Calculated properties

With LDA, we obtain for CsBeBr3 (Cmc21) (remark: doubtful: it relaxed to a cell whose proportions differ from the given one's by over 8%) a cell volume (Z = 4) of 573.8 Å³. Calculations on Lu4Co3RuO14 (R-3m, no. 166) with r²SCAN+U yield a cell volume V (hexagonal axes, 66 atoms) of 707.5 Å³. Calculations on LiCd2GaTe4 (I-4) with HSE06 yield a cell volume (16 atoms) of 518.4 Å³ and a volume per atom of 32.40 Å³. With PBEsol, we obtain for CsTlNaYCl6 (F-43m, no. 216) a unit cell volume of 1176 Å³ and a number of formula units Z of 4. Calculations on Co3Pd (P-6m2, no. 187) with EAM (force field) yield a volume of the unit cell (Z = 1) of 48.85 Å³ and a volume per atom of 12.21 Å³. Calculations on Ba6Al2O8(O2) (I4/m, no. 87) with r2SCAN yield a unit-cell volume of 631.8 Å³ and a number of formula units Z of 2. With PBEsol, we obtain for Zr5Al2Si3 (R-3m, no. 166) a conventional cell volume (hexagonal axes) of 608.2 Å³ and a number of atoms in the cell of 30. With PET-MAD-S 1.6 (machine-learned potential), we obtain for Ti2MoN3 (I4/mmm, no. 139) a volume of the conventional unit cell (Z = 2) of 116.2 Å³. Calculations on K2PbTiTe4 (P2/m, no. 10) with SevenNet-0 (machine-learned potential) yield a conventional cell volume of 281.2 Å³ and a number of atoms in the cell of 8. With revPBE, we obtain for SnGe4S5 (R3m, no. 160) a unit cell volume (hexagonal axes) of 686.2 Å³ and a number of formula units Z of 3. Calculations on Nd3Ni13B2 (P6/mmm, no. 191) with vdW-DF-cx yield a cell volume (18 atoms) of 231.5 Å³ and a volume per atom of 12.86 Å³. Calculations on Ti3MoCo2Cu2 (P4mm, no. 99) with r2SCAN yield a unit cell volume (8 atoms) of 107.1 Å³. Calculations on ThSi2-type barium digermanide with PBEsol+SOC yield a unit-cell volume of 327.4 Å³ and a number of atoms in the cell of 12. Calculations on Y2Pt4ZnGa3 (P-4m2, no. 115) with SevenNet-0 (machine-learned potential) yield a unit cell volume (10 atoms) of 186.3 Å³. With PBE, we obtain for PtPd2 (Cmcm, no. 63) a unit cell volume of 184.2 Å³ and a number of atoms in the cell of 12. Calculations on MgHf3N4 (I4/mmm, no. 139) with PBEsol yield a unit cell volume of 176.9 Å³ and a number of atoms in the cell of 16. Calculations on Ga3As2Sb (I-4m2, no. 119) with RPBE yield a conventional cell volume (12 atoms) of 320.6 Å³. With HSE06, we obtain for Ni5GaP (P4/mmm, no. 123) a cell volume V (7 atoms) of 78.61 Å³. With r²SCAN+U, we obtain for nickel(II) chromite (Imma, no. 74) a unit cell volume (Z = 4) of 289.0 Å³. Calculations on TiCu3In4 (P4/mmm) with MS-PBEl yield a unit cell volume (Z = 1) of 138.7 Å³. With SevenNet-0 (machine-learned potential), we obtain for ZrSe (Cmcm, no. 63) a unit cell volume of 164.4 Å³ and a number of formula units Z of 4. With r2SCAN, we obtain for Mn3Ni9In3Al (Pm-3m, no. 221) a unit-cell volume of 208.2 Å³, a number of formula units Z of 1 and a volume per atom of 13.01 Å³. With r2SCAN, we obtain for Fe3O2(O2)3 (R-3m, no. 166) a volume of the unit cell (hexagonal axes, Z = 3) of 349.1 Å³. Calculations on Ga2Al2PSb3 (Pm) with PBE+D3 yield a conventional cell volume of 218.3 Å³ and a number of formula units Z of 1. With PBE, we obtain for Pd2Ag3Cu2Ga (Pmmm, no. 47) a unit cell volume of 122.7 Å³, a number of formula units Z of 1 and a volume per atom of 15.34 Å³. Calculations on Ge2WO7 (P-1) with r²SCAN+rVV10 yield a volume of the unit cell (80 atoms) of 886.4 Å³. With PET-OMat-S (machine-learned potential), we obtain for Rh2Au (P-3m1, no. 164) a volume of the conventional unit cell of 46.10 Å³ and a number of formula units Z of 1. Calculations on Cs7YbHg4Ge4Te16 (P1) with HSEsol yield a cell volume V of 1165 Å³ and a number of atoms in the cell of 32. Calculations on Sn4S5Se3 (Pm) with PBE+D3(BJ) yield a cell volume (12 atoms) of 284.4 Å³. Calculations on Sc2Se2Te (I-4m2) with LDA yield a volume of the unit cell of 271.6 Å³ and a number of formula units Z of 2. Calculations on CaLa4CdSe8 (I-4) with PBE yield a conventional cell volume of 745.4 Å³ and a number of atoms in the cell of 28. With r2SCAN, we obtain for NaMg3SbO6 (C2, no. 5) a unit cell volume of 239.8 Å³ and a number of atoms in the cell of 22.